Q: What does r2SCAN give for tetragonal HfZrGe (I4/mmm)?
A: The interband ε2 (0.5 eV) is 63, the interband ε2 (0.75 eV) is 35, the interband ε2 (1 eV) is 22, the interband ε2 (1.25 eV) is 20, the interband ε2 (1.5 eV) is 26 and the interband ε2 (2 eV) is 19.

Task: estimate the r2SCAN result for CaCuZn11 (C2/m).
Answer: field gradient Vzz (Ca) -0.50 ×10²¹ V/m², field gradient's asymmetry (Ca) 0.71, quadrupole coupling size (Ca) 0.491 MHz, highest NQR line (Ca) 0.100 MHz, field gradient Vzz (Cu) -0.44 ×10²¹ V/m² and field gradient's asymmetry (Cu) 0.49

Task: estimate the r2SCAN result for Li3Ti3V5Co8Si8 (R3m).
Answer: net magnetic moment 0.0 μB/atom

Q: What does r2SCAN give for orthorhombic W2O3(PO4)2 (Pnma)?
A: The energy above hull is 0.0 meV/atom, the cohesive energy is 5.91 eV/atom, the density is 5.06 g/cm³ and the formation energy with spin-orbit coupling is -2.304 eV/atom.